r²SCAN gives tetragonal CaRh2Zn2 (P4/mbm) a Vzz(Zn) of -2.64 ×10²¹ V/m², an EFG asymmetry parameter η at the Zn site of 0.99, a Zn quadrupolar coupling constant CQ (absolute value) of 7.80 MHz and a position of the highest-frequency peak in the zinc NQR spectrum of 2.07 MHz.
r²SCAN predicts that orthorhombic Sc2TaCo2 (Immm) has a Vzz(Sc) of -2.84 ×10²¹ V/m², an EFG asymmetry parameter η at the Sc site of 0.55, a Sc quadrupolar coupling constant CQ (absolute value) of 15.1 MHz, a position of the highest-frequency peak in the scandium NQR spectrum of 3.13 MHz, a Vzz(Ta) of 27.4 ×10²¹ V/m² and an EFG asymmetry parameter η at the Ta site of 0.62.